First-principles data

An indium atom occupying a titanium site in glassy O₆₀Sr₂₀Ti₂₀ (site average) was studied in DFT (r2SCAN) (remark: the same calculation in HSE06 failed its lab check; a learned potential made the glass), where its trap level E_t − E_v (0/−1) equals 0.29 eV, its trap level E_t − E_v (−1/−2) equals 3.63 eV, its trap level E_t − E_v (−2/−3) equals 2.99 eV and its trap level E_t − E_v (−1/−3) equals 3.31 eV.
Ag₃GeSr₂ in Pmm2, no. 25 was studied in DFT (r2SCAN), where its g(E_F) equals 0.38 per eV per atom.
Within r2SCAN+rVV10, C₁₂H₁₆N₆NiO₂S₂ in P1̄, no. 2 is found to have a μ_0M of 0.058 T.
Within r2SCAN with spin–orbit coupling, FeMg₂Sc₂ in I4/mmm, no. 139 is found to have an orbital moment of Sc for c-axis magnetisation of -0.002 μB and an orbital moment μ_L of Sc for spins parallel to the a axis of -0.002 μB.